First-principles data

According to DFT-r2SCAN, SmAuSn (P6_3mc) (remark: 4f levels left out) has a hull distance of 34 meV/atom, a Fermi-level density of states of 0.14 per eV per atom, an unrenormalized Sommerfeld coefficient γ_0 of 0.96 mJ/(mol K²), a ρ of 10.61 g/cm^3 and a formation energy per atom including spin-orbit coupling of -0.935 eV atom⁻¹.

At the DFT-r2SCAN level, WRuRhPt (Pmmm) shows a hull distance of 78 meV/atom, a cohesion energy of 6.54 eV atom⁻¹, a Fermi-level density of states of 0.76 per eV per atom, an unrenormalized Sommerfeld coefficient γ_0 of 7.20 mJ/(mol K²), a ρ of 16.8 g/cm^3 and a formation energy per atom including spin-orbit coupling of -0.186 eV atom⁻¹.